Computed values

Pb4Si3C [P3m1] by PBE => unit cell volume 224.0 Å³, number of formula units Z 1